compound  symmetry  case  method  remark  result
Fe1 Ge2 Hf6  #189  -  r²SCAN  -  states at Fermi level with spin-orbit coupling 0.77 per eV per atom
B2 Co2 La1  #139  neutral oxygen interstitial (O<sub>i</sub>), 25-atom supercell, referenced to the pure elements  LDA  doubtful: it includes the strain energy of another functional's geometry  formation energy -4.49 eV
Cr1 K3 Mn1 O8  #160  hydrogen interstitial (H<sub>i</sub>)  r2SCAN with HSE06 band edges  further charges may be stable; Its formation energy is below zero at every Fermi level, so either the crystal takes up this defect in bulk, or a competing phase that would limit it isn't listed  zero phonon line (hole capture at charge 0) 0.78 eV; relaxation energy (hole capture at charge 0) 0.69 eV; mean phonon energy (hole capture at charge 0) 78 meV; lower bound on the Huang Rhys factor (hole capture at charge 0) 8.8; classical barrier to nonradiative capture (hole capture at charge 0) 0.00 eV
Ti2FeCoSb2  R3m  -  r²SCAN  -  log moment slope with log volume 3.87; hydrostatic bulk modulus 128 GPa